Simulation summary

formula  symmetry  case  theory  remark  result
HfFe$_{4}$Ir  F$\bar{4}$3m  -  DFT (r2SCAN)  -  orbital-resolved DOS at E$_{F}$ for Hf 5d (eV⁻¹ per Hf atom) 0.64; orbital-resolved DOS at E$_{F}$ for Fe 3d (eV⁻¹ per Fe atom) 0.56; orbital-resolved DOS at E$_{F}$ for Ir 5d (eV⁻¹ per Ir atom) 0.70
M'-LuTaO4  P2/c  Cl on O's site, site 4g at 0.25 0.08 0.59  hybrid DFT (HSE06)  further charges may be stable  (1+/0) thermodynamic transition level above the valence band edge 4.79 eV; (1+/0) thermodynamic transition level below the conduction band edge 0.96 eV
BaAuZn$_{2}$  Cmcm  -  DFT (r2SCAN)  -  orbital-resolved DOS at E$_{F}$ for Ba 5d (eV⁻¹ per Ba atom) 0.80; orbital-resolved DOS at E$_{F}$ for Au 5d (eV⁻¹ per Au atom) 0.058; orbital-resolved DOS at E$_{F}$ for Zn 3d (eV⁻¹ per Zn atom) 0.006
Be-for-Ga/In substitution at the TiN(001)/In$_{0.5}$Ga$_{0.5}$As(001) heterointerface  -  0.72×10¹⁴ cm⁻²  DFT (r2SCAN)  the reference site may not be converged; an idealized interface; this method failed its lab check on Si and Ge  E$_{seg}$ (relative to bulk In$_{0.5}$Ga$_{0.5}$As) -0.44 eV
Ba$_{3}$Pt$_{4}$Bi$_{4}$(015)  Immm  -  DFT (r2SCAN)  -  γ$_{surf}$ 0.57 J/m²
Fe$_{16}$IrAu  C2/m  -  DFT (PBEsol)  -  density of electronic states g(E) within roughly 0.4 eV on either side of the Fermi level 0.955 states/eV per atom; spin polarization near the Fermi level 6.43 %; frequency of the highest optical mode at Γ in the computed cell 317.3 cm^-1; largest atomic spin magnetic moment 2.458 μ_B; formation energy referenced to the I4/mmm phases of Fe$_{8}$Ir and Fe$_{8}$Au 11.98 meV/atom
Mn$_{2}$Pd$_{4}$SnSb  R$\bar{3}$m  -  DFT (r2SCAN)  -  B$_{0}$ 132 GPa
C$_{10}$H$_{10}$N$_{4}$O$_{2}$  C2/c  -  r²SCAN+rVV10  -  effective electron mass at 13° to the [101] direction 3.6 m₀; effective electron mass at 5° to the [10$\bar{1}$] direction 17 m₀; m$_{e}$*[010] 21 m₀
LaFe$_{2}$Br$_{8}$  Cm  -  r²SCAN+U+rVV10  -  energy separation to the next valence band of the same spin 0.22 eV
Mg$_{3}$RhAu$_{2}$  P4/mmm  -  DFT (r2SCAN)  -  product of resistivity and electron mean free path along the least favourable axis 12.7 ×10⁻¹⁶ Ω m²
As  I213  -  r²SCAN+rVV10  -  magnetic moment 0.00 μB per atom
ordered FrMg$_{0.5}$Zn$_{1.5}$F$_{6}$  R$\bar{3}$m  -  hybrid DFT (HSE06)  -  calculated energy gap for one spin direction 7.81 eV